First-principles data

perovskite CdVO3 (Pnma)
functional: DFT-r2SCAN
volume of the conventional unit cell (20 atoms): 212.7 Å³

RuIrGeSi (P4mm)
functional: DFT-PBEsol
volume of the conventional unit cell (Z = 1): 53.48 Å³